V$_{5}$TaC$_{3}$ [R3, #146] by PBEsol => conventional cell volume (hexagonal axes, Z = 3) 300.7 Å³, volume per atom 11.14 Å³
HgZn2Se3 [P42/mnm] by r²SCAN => conventional cell volume (Z = 4) 625.7 Å³, volume per atom 26.07 Å³
MnFeAuAl3 [I4/mmm] by SCAN+rVV10 (remark: doubtful) => conventional cell volume (24 atoms) 326.5 Å³
matlockite-type SrClF [P4/nmm, #129] by r2SCAN+rVV10 => conventional cell volume 116.6 Å³, number of atoms in the cell 6